Calculated properties

1. beta-gallium oxide, platinum atom occupying a gallium lattice site, Wyckoff 4i, x = 0.34, y = 0, z = 0.19, growth conditions giving the defect its lowest formation energy: r2SCAN with HSE06 band edges (remark: further charges may be stable) formation energy with Fermi level in mid gap 0.24 eV
2. hexagonal magnesium boron nitride, nitrogen-site vacancy, Wyckoff position 2c at (1/3, 2/3, 0.25), chemical potential limit giving the lowest defect formation energy: r2SCAN with HSE06 band edges (remark: further charges may be stable) formation energy with Fermi level in mid gap 0.49 eV
3. orthorhombic Sr₃P₄ in No. 43, selenium atom occupying a phosphorus lattice site, 16b site (0.09, 0.17, 0.99), under growth conditions most favorable to the defect: r2SCAN+rVV10 with HSE06 band edges formation energy with Fermi level in mid gap 1.12 eV
4. BaCuSi2P3 in P21/m, S on P's site, site 4f at 0.38 0.55 0.25, in the growth that favours it most: r2SCAN with HSE06 band edges (remark: further charges may be stable) formation energy with Fermi level in mid gap 1.48 eV
5. trigonal Li₃SmSb₂ in No. 164, carbon atom occupying an antimony lattice site, growth conditions most conducive to defect formation: r2SCAN with HSE06 band edges formation energy with Fermi level in mid gap 1.70 eV
6. orthorhombic lutetium molybdate, fluorine atom occupying an oxygen lattice site, Wyckoff position 8d at (0.24, 0.32, 0.48), chemical potential limit that minimizes the defect formation energy: r2SCAN with HSE06 band edges (remark: further charges may be stable) formation energy with Fermi level in mid gap 0.62 eV
7. tetragonal zinc tin antimonide in No. 122, antisite tin on the zinc sublattice, growth conditions most conducive to defect formation: r2SCAN+rVV10 with HSE06 band edges (remark: further charges may be stable) formation energy with Fermi level in mid gap 0.97 eV
8. hexagonal chromium disilicide, arsenic atom occupying a silicon lattice site, growth conditions most conducive to defect formation: r2SCAN with HSE06 band edges formation energy with Fermi level in mid gap 1.79 eV
9. cubic beryllium carbide in No. 225, aluminum atom occupying a beryllium lattice site, growth conditions most conducive to defect formation: r2SCAN with HSE06 band edges formation energy with Fermi level in mid gap 1.58 eV
10. monoclinic Cu₂B₂SeS₃ in No. 5, nitrogen atom occupying a sulfur lattice site, 2b site (0, 0.72, 0.5), under growth conditions most favorable to the defect: r2SCAN with HSE06 band edges formation energy with Fermi level in mid gap 2.07 eV
11. monoclinic magnesium germanium nitride in No. 8, aluminum atom occupying a magnesium lattice site, 2a site (0, 0, 0), in equilibrium with the host's decomposition products: r2SCAN with HSE06 band edges formation energy with Fermi level in mid gap 0.18 eV
12. monoclinic Zn₂Ge₂AsP₃ in No. 5, phosphorus-site vacancy, 2b site (0, 0.76, 0.5), under growth conditions most favorable to the defect: r2SCAN with HSE06 band edges (remark: further charges may be stable) formation energy with Fermi level in mid gap 1.56 eV
13. perovskite strontium hafnium sulfide, strontium self-interstitial, growth conditions most conducive to defect formation: r2SCAN with HSE06 band edges (remark: further charges may be stable) formation energy with Fermi level in mid gap 1.28 eV
14. RuC4O4 in Ibam, N on O's site, site 8j at 0.09 0.4 0, in the growth that favours it most: r2SCAN+rVV10 with HSE06 band edges (remark: further charges may be stable) formation energy with Fermi level in mid gap 1.20 eV
15. monoclinic calcium orthotellurate in No. 14, neodymium atom occupying a calcium lattice site, site 4e, (x, y, z) = (0.23, 0.05, 0.74), μ limit with the lowest defect E_form: r2SCAN with HSE06 band edges formation energy with Fermi level in mid gap -0.10 eV
16. Y2S3 in Pnma, interstitial S, in the growth that favours it most: r2SCAN with HSE06 band edges (remark: further charges may be stable) formation energy with Fermi level in mid gap 1.66 eV